DFT results

formula & space group & functional & remark & result \\
\hline
HgGa₄As₄S & R3m & PET-OMAD-S (machine-learned potential) & - & lowest optical phonon at the zone centre (negative if imaginary) 24.83 cm⁻¹; mean lattice thermal conductivity at 300 K 5.425 W/(m K); lattice thermal conductivity across the c axis at 300 K 7.140 W/(m K); lattice thermal conductivity along the c axis at 300 K 1.994 W/(m K); mean lattice thermal conductivity at 300 K with a single isotope of each element 5.480 W/(m K) \\
Pb3GeSn2 & P3m1 & LDA & - & energy of formation 0.20 eV per atom \\
Y₂CrAuC & P4/mmm & r2SCAN & - & states at the Fermi level 0.34 per eV per atom \\
Pmmn CuTe(001) on I4/mmm Bi2O2Se(101) & - & r2SCAN+rVV10 & this method failed a lab check: work of separation & work of separation 0.32 J/m² \\